Computed values

platinum disulfide (P-3m1), temperature: 600, bands: hse06, carriers: holes, doping: 19 by r2SCAN's bands fitted to HSE06's (with spin-orbit coupling) → energy gap E_g of the band structure used, at the HSE06+SOC level 0.77 eV
In5As3S3 (Pmm2) by r2SCAN's bands fitted to HSE06's (with spin-orbit coupling) → energy gap E_g of the band structure used, at the HSE06+SOC level 0.98 eV
CdSeS (P213), temperature: 600, bands: hse06, carriers: holes, doping: 19 by r2SCAN's bands fitted to HSE06's (with spin-orbit coupling) → energy gap E_g of the band structure used, at the HSE06+SOC level 1.81 eV
BaZrN2 (P4/nmm) by r2SCAN's bands fitted to HSE06's (with spin-orbit coupling) → energy gap E_g of the band structure used, at the HSE06+SOC level 2.04 eV